DFT results

Sr3VPO8 [R3m] / HSE06 / effective mass of electrons 4.79 m0
K2YbCdAs2 [P-4m2] / r2SCAN+rVV10 / effective mass of electrons 0.56 m0
NiScAlO4 [Imma] / r2SCAN+U / effective mass of electrons 1.70 m0
ordered Mg0.2Hg0.6Zn0.2Te [R3m] / HSE06 / effective mass of electrons 0.05 m0
zinc-blende indium phosphide [F-43m], sheared by +6.75% between the [001] and [110] axes / TASK / effective mass of electrons 0.11 m0 [measured: unstrained InP (zincblende, F-43m): electron mass = 0.077 m_e (300 K)]
ScInSnF6 [P3m1] / r2SCAN+rVV10 / effective mass of electrons 1.10 m0
Rb2Cd3O4 [C2/c] / r2SCAN / effective mass of electrons 0.30 m0
ordered Cd0.4Mg0.6S0.4Te0.6 [R3m] / r2SCAN / effective mass of electrons 0.25 m0
ZnTiAs2O6 [Cm] / r2SCAN / effective mass of electrons 3.20 m0
Ca6As2PCl3 [C2/m] / r2SCAN+rVV10 / effective mass of electrons 0.48 m0
LiAgNaTaTe4 [P222], using the LiAgCuTaTe4 cell parameters / r2SCAN (remark: doubtful) / effective mass of electrons 1.61 m0
sodium hexafluorotantalate [P4_2/mcm], sheared by +6.75% between the [001] and [110] axes / r2SCAN (remark: doubtful) / effective mass of electrons 6.63 m0